DFT-r2SCAN run on Sr2YPd4Ge3 in P-4m2 finished: DOS at EF = 0.44 per eV per atom
DFT-r2SCAN run on Ba2NiRhIn4 in Amm2 finished: DOS at EF = 0.50 per eV per atom
DFT-r2SCAN run on MnAuSn in F-43m finished: DOS at EF = 0.28 per eV per atom
DFT-r2SCAN run on MgCrPd14 in P4/mmm finished: DOS at EF = 1.30 per eV per atom
DFT-r2SCAN run on La2Pd4Ge3Sb in P-4m2 finished: DOS at EF = 0.58 per eV per atom